Computed values

* MgScY3 (No. 12): DFT (r2SCAN) nearest neighbours (Sc–Sc) 3.27 Å, nearest neighbours (Y–Mg) 3.29 Å
* AgTe (No. 12): r2SCAN+rVV10 wavelength (dip in reflectance) 440 nm, reflectance (dip in reflectance) 30 %
* NaC9H7O7 (P-1), -1% uniaxial strain along [001]: DFT-PBEsol static permittivity 4.7
* PtMgSr3O6 (No. 167), conduction-band electrons: HSE06 + spin-orbit coupling (remark: The electrons are so heavy that they may hop rather than move in bands, which the calculation assumes) Seebeck coefficient at 900 K (doping 1e+18 per cm³) -878 μV/K, Seebeck coefficient at 900 K (doping 1e+19 per cm³) -679 μV/K, Seebeck coefficient at 900 K (doping 1e+20 per cm³) -481 μV/K, Seebeck coefficient at 900 K (doping 1e+21 per cm³) -282 μV/K
* Ti11Ni4Zn9 (Cmmm): DFT (r2SCAN) site moments (Ni) 0.06 μB
* Ga3Ag2Ca (No. 12): DFT (r2SCAN) wavelength (dip in reflectance) 520 nm, reflectance (dip in reflectance) 63 %
* Y6IrTe2 (P-62m): r2SCAN+rVV10 log moment slope with log volume 2.00, hydrostatic bulk modulus 66.9 GPa
* KH7C3O3 (No. 12): r2SCAN and r2SCAN+rVV10 highest polar longitudinal frequency 2956 cm-1
* Zr2YN3 (001) surface (No. 139), 13.9 Å slab: optB86b-vdW (remark: doubtful: it includes the strain energy of another functional's geometry) surface energy 1.89 J/m²
* germanium diphosphide (GeP2) (No. 55): r2SCAN+rVV10 (remark: without LO-TO splitting) top optical phonon 438 cm⁻¹
* CaCu2O4 (I41/a): DFT (r2SCAN) mean electron mass 2.60 electron masses
* CsCl-type YbIn(110)/tetragonal Mo2B(101): r2SCAN+rVV10 work of separation 3.06 J/m², shortest distance across 2.60 Å, contact potential -0.36 eV